r2SCAN+U+rVV10 run on MgCo5MnO12 (P1) finished: mh* (∥ layers) = 2.4 m_e, density-of-states mass md* for holes = 3.1 m_e, valence band effective density of states Nv at 300 K = 1.4e+20 cm⁻³, VB1–VB2 splitting in the spin channel of the VBM = 0.08 eV, energy spacing ΔE between the α- and β-spin valence-band tops = 0.11 eV
r2SCAN+rVV10 run on neptunium tetrachloride (C2/m) finished: mh* (∥ layers) = 5.1 m_e, density-of-states mass md* for holes = 5.3 m_e, valence band effective density of states Nv at 300 K = 3.1e+20 cm⁻³, VB1–VB2 splitting in the spin channel of the VBM = 0.04 eV, energy spacing ΔE between the α- and β-spin valence-band tops = 0.47 eV
r2SCAN+rVV10 run on Cr₂SeSCl₂ (Pmm2) finished: mh* (∥ layers) = 0.41 m_e, density-of-states mass md* for holes = 1.3 m_e, valence band effective density of states Nv at 300 K = 3.9e+19 cm⁻³, VB1–VB2 splitting in the spin channel of the VBM = 0.12 eV, energy spacing ΔE between the α- and β-spin valence-band tops = 0.01 eV
r2SCAN+U+rVV10 run on VSnI₄ (C2/m) finished: mh* (∥ layers) = 1.9 m_e, density-of-states mass md* for holes = 1.2 m_e, valence band effective density of states Nv at 300 K = 3.4e+19 cm⁻³, VB1–VB2 splitting in the spin channel of the VBM = 0.64 eV, energy spacing ΔE between the α- and β-spin valence-band tops = 0.10 eV